| compound | space group | theory | result |
|---|---|---|---|
| VAg2 | C2/m | r2SCAN | unit cell volume (12 atoms) 197.6 Å³ |
| Rb$_2$PtSe$_2$ | Immm | r2SCAN+rVV10 | unit cell volume (10 atoms) 287.1 Å³; volume per atom 28.71 Å³ |